Computed values

compound & symmetry & functional & result \\
\hline
monoclinic Ag$_4$F$_3$S & P2/c, #13 & r2SCAN & Ag 4d partial density of states at the Fermi level per eV per Ag atom 0.37; S 3p partial density of states at the Fermi level per eV per S atom 1.52; F 2p partial density of states at the Fermi level per eV per F atom 0.12 \\
tetragonal NbTa$_2$Zr & P4/mmm, #123 & r2SCAN & Zr 4d partial density of states at the Fermi level per eV per Zr atom 1.18; Ta 5d partial density of states at the Fermi level per eV per Ta atom 1.27; Nb 4d partial density of states at the Fermi level per eV per Nb atom 0.93 \\
hexagonal As$_2$Hf$_6$Ni & P-62m, #189 & r2SCAN & Hf 5d partial density of states at the Fermi level per eV per Hf atom 0.70; Ni 3d partial density of states at the Fermi level per eV per Ni atom 0.40; As 4s partial density of states at the Fermi level per eV per As atom 0.008; As 4p partial density of states at the Fermi level per eV per As atom 0.065 \\
monoclinic Ca$_2$Cu$_2$GaMg$_3$ & Cm, #8 & r2SCAN & Ca 3d partial density of states at the Fermi level per eV per Ca atom 0.36; Cu 3d partial density of states at the Fermi level per eV per Cu atom 0.053; Ga 4s partial density of states at the Fermi level per eV per Ga atom 0.033; Ga 4p partial density of states at the Fermi level per eV per Ga atom 0.58 \\
orthorhombic B$_2$Ru$_2$Th & Fddd, #70 & r2SCAN & Th 6d partial density of states at the Fermi level per eV per Th atom 0.38; Th 5f partial density of states at the Fermi level per eV per Th atom 0.13; Ru 4d partial density of states at the Fermi level per eV per Ru atom 0.29; B 2p partial density of states at the Fermi level per eV per B atom 0.10 \\
hexagonal RhSnTb & P-62m, #189 & r2SCAN & Tb 5d partial density of states at the Fermi level per eV per Tb atom 0.66; Rh 4d partial density of states at the Fermi level per eV per Rh atom 0.54; Sn 5s partial density of states at the Fermi level per eV per Sn atom 0.016; Sn 5p partial density of states at the Fermi level per eV per Sn atom 0.66 \\
monoclinic PdRbSe & C2/m, #12 & r²SCAN+rVV10 & Pd 4d partial density of states at the Fermi level per eV per Pd atom 0.32; Se 4p partial density of states at the Fermi level per eV per Se atom 0.36 \\
triclinic Mo$_6$S$_4$Se$_4$Y & P1, #1 & r2SCAN & Y 4d partial density of states at the Fermi level per eV per Y atom 0.16; Mo 4d partial density of states at the Fermi level per eV per Mo atom 0.84; Se 4p partial density of states at the Fermi level per eV per Se atom 0.25; S 3p partial density of states at the Fermi level per eV per S atom 0.24 \\
monoclinic Ca$_4$Ga$_3$Pd$_4$ & C2/c, #15 & r2SCAN & Ca 3d partial density of states at the Fermi level per eV per Ca atom 0.32; Pd 4d partial density of states at the Fermi level per eV per Pd atom 0.17; Ga 4s partial density of states at the Fermi level per eV per Ga atom 0.047; Ga 4p partial density of states at the Fermi level per eV per Ga atom 0.77 \\
monoclinic Ba$_2$Mg$_2$Zn$_3$ & C2/m, #12 & r2SCAN & Ba 5d partial density of states at the Fermi level per eV per Ba atom 1.13; Zn 3d partial density of states at the Fermi level per eV per Zn atom 0.007 \\
rhombohedral La$_2$Zn$_{17}$ & R-3m, #166 & r2SCAN & La 5d partial density of states at the Fermi level per eV per La atom 0.65; La 4f partial density of states at the Fermi level per eV per La atom 0.079; Zn 3d partial density of states at the Fermi level per eV per Zn atom 0.005 \\
orthorhombic As$_4$BaNi$_2$ & Fddd, #70 & r2SCAN & Ba 5d partial density of states at the Fermi level per eV per Ba atom 0.18; Ni 3d partial density of states at the Fermi level per eV per Ni atom 0.68; As 4s partial density of states at the Fermi level per eV per As atom 0.033; As 4p partial density of states at the Fermi level per eV per As atom 0.31 \\
Ta3V3Ir2 & Pmm2 & r2SCAN & Ta 5d partial density of states at the Fermi level per eV per Ta atom 0.31; V 3d partial density of states at the Fermi level per eV per V atom 0.67; Ir 5d partial density of states at the Fermi level per eV per Ir atom 0.22 \\
hexagonal carbon & P6$_3$/mmc, #194 & r²SCAN+rVV10 & C 2p partial density of states at the Fermi level per eV per C atom 0.012 \\
AgAu7Ga2Sn2 & I4/mmm & r2SCAN & Ag 4d partial density of states at the Fermi level per eV per Ag atom 0.038; Au 5d partial density of states at the Fermi level per eV per Au atom 0.073; Ga 4s partial density of states at the Fermi level per eV per Ga atom 0.068; Ga 4p partial density of states at the Fermi level per eV per Ga atom 0.45; Sn 5s partial density of states at the Fermi level per eV per Sn atom 0.072; Sn 5p partial density of states at the Fermi level per eV per Sn atom 0.48 \\
monoclinic AsCu$_5$Pd$_4$ & C2/m, #12 & r2SCAN & Pd 4d partial density of states at the Fermi level per eV per Pd atom 0.28; Cu 3d partial density of states at the Fermi level per eV per Cu atom 0.12; As 4s partial density of states at the Fermi level per eV per As atom 0.074; As 4p partial density of states at the Fermi level per eV per As atom 0.54 \\
tetragonal Au$_3$InSb$_2$ & I4/mmm, #139 & r2SCAN & Au 5d partial density of states at the Fermi level per eV per Au atom 0.097; In 5s partial density of states at the Fermi level per eV per In atom 0.17; In 5p partial density of states at the Fermi level per eV per In atom 0.37; Sb 5s partial density of states at the Fermi level per eV per Sb atom 0.036; Sb 5p partial density of states at the Fermi level per eV per Sb atom 0.56 \\
orthorhombic B$_3$Fe$_8$Ge$_2$ & Pmmn, #59 & r2SCAN & Fe 3d partial density of states at the Fermi level per eV per Fe atom 0.60; Ge 4s partial density of states at the Fermi level per eV per Ge atom 0.025; Ge 4p partial density of states at the Fermi level per eV per Ge atom 0.21; B 2p partial density of states at the Fermi level per eV per B atom 0.13 \\
tetragonal AgMg$_2$Pd$_3$ & P4/mmm, #123 & r2SCAN & Pd 4d partial density of states at the Fermi level per eV per Pd atom 0.12; Ag 4d partial density of states at the Fermi level per eV per Ag atom 0.048 \\
orthorhombic BiInSnSr & Pmmm, #47 & r²SCAN+rVV10 & Sr 4d partial density of states at the Fermi level per eV per Sr atom 0.28; In 5s partial density of states at the Fermi level per eV per In atom 0.11; In 5p partial density of states at the Fermi level per eV per In atom 0.26; Sn 5s partial density of states at the Fermi level per eV per Sn atom 0.045; Sn 5p partial density of states at the Fermi level per eV per Sn atom 0.47; Bi 6s partial density of states at the Fermi level per eV per Bi atom 0.039 \\
tetragonal NTaZr & P4/nmm, #129 & r2SCAN & Zr 4d partial density of states at the Fermi level per eV per Zr atom 0.55; Ta 5d partial density of states at the Fermi level per eV per Ta atom 0.68; N 2p partial density of states at the Fermi level per eV per N atom 0.11 \\
hexagonal AuPrSn & P6$_3$mc, #186 & r2SCAN & Pr 5d partial density of states at the Fermi level per eV per Pr atom 0.30; Au 5d partial density of states at the Fermi level per eV per Au atom 0.031; Sn 5s partial density of states at the Fermi level per eV per Sn atom 0.004; Sn 5p partial density of states at the Fermi level per eV per Sn atom 0.079 \\
tetragonal BaGe$_2$Mg$_4$Si & P4/mmm, #123 & r2SCAN & Ba 5d partial density of states at the Fermi level per eV per Ba atom 0.085; Ge 4s partial density of states at the Fermi level per eV per Ge atom 0.007; Ge 4p partial density of states at the Fermi level per eV per Ge atom 0.19; Si 3p partial density of states at the Fermi level per eV per Si atom 0.12 \\
monoclinic AgAl$_6$Cu$_5$ & P2/m, #10 & r2SCAN & Cu 3d partial density of states at the Fermi level per eV per Cu atom 0.074; Ag 4d partial density of states at the Fermi level per eV per Ag atom 0.060; Al 3p partial density of states at the Fermi level per eV per Al atom 0.14 \\
hexagonal Si$_3$Yb$_5$ & P6$_3$/mcm, #193 & r2SCAN & Yb 5d partial density of states at the Fermi level per eV per Yb atom 0.24; Yb 4f partial density of states at the Fermi level per eV per Yb atom 3.86; Si 3p partial density of states at the Fermi level per eV per Si atom 0.33 \\
HfRu3B & Pm-3m & r2SCAN & Hf 5d partial density of states at the Fermi level per eV per Hf atom 0.11; Ru 4d partial density of states at the Fermi level per eV per Ru atom 0.52; B 2p partial density of states at the Fermi level per eV per B atom 0.11 \\
tetragonal AgAl$_2$LaZn & I-4m2, #119 & r2SCAN & La 5d partial density of states at the Fermi level per eV per La atom 0.74; La 4f partial density of states at the Fermi level per eV per La atom 0.074; Ag 4d partial density of states at the Fermi level per eV per Ag atom 0.057; Zn 3d partial density of states at the Fermi level per eV per Zn atom 0.011; Al 3p partial density of states at the Fermi level per eV per Al atom 0.35 \\
tetragonal Al$_4$Ca$_2$GaPt$_3$ & P-4m2, #115 & r2SCAN & Ca 3d partial density of states at the Fermi level per eV per Ca atom 0.43; Pt 5d partial density of states at the Fermi level per eV per Pt atom 0.25; Ga 4s partial density of states at the Fermi level per eV per Ga atom 0.059; Ga 4p partial density of states at the Fermi level per eV per Ga atom 0.28; Al 3p partial density of states at the Fermi level per eV per Al atom 0.48 \\
tetragonal AuCu$_2$S$_4$Si & I-42m, #121 & r2SCAN & Cu 3d partial density of states at the Fermi level per eV per Cu atom 0.92; Au 5d partial density of states at the Fermi level per eV per Au atom 0.82; Si 3p partial density of states at the Fermi level per eV per Si atom 0.061; S 3p partial density of states at the Fermi level per eV per S atom 0.80 \\
ζ-Cu$_{10}$Sb$_3$ & - & r2SCAN & Cu 3d partial density of states at the Fermi level per eV per Cu atom 0.069; Sb 5s partial density of states at the Fermi level per eV per Sb atom 0.044; Sb 5p partial density of states at the Fermi level per eV per Sb atom 0.36 \\
orthorhombic AlAuTb & Pnma, #62 & r2SCAN & Tb 5d partial density of states at the Fermi level per eV per Tb atom 0.79; Au 5d partial density of states at the Fermi level per eV per Au atom 0.086; Al 3p partial density of states at the Fermi level per eV per Al atom 0.43 \\
tetragonal CuInTi$_2$ & I4/mmm, #139 & r2SCAN & Ti 3d partial density of states at the Fermi level per eV per Ti atom 0.62; Cu 3d partial density of states at the Fermi level per eV per Cu atom 0.064; In 5s partial density of states at the Fermi level per eV per In atom 0.011; In 5p partial density of states at the Fermi level per eV per In atom 0.13 \\